Calculated properties

Formula  Space group  Case  Functional  Result
cubic tetranickel nitride  Pm-3m, #221  -1.2% (001) biaxial strain  CHGNet 0.3.0 (machine-learned potential)  min. optical phonon freq. at Γ (imag. as negative) -244.2 cm⁻¹
rhombohedral ScInO3  R-3, #148  -  r²SCAN  electron Fröhlich coupling constant 1.50; Eb (electron polaron) 119 meV; effective mass of the electron polaron 0.62 m0; Frohlich coupling strength for holes 3.40; hole polaron binding energy 277 meV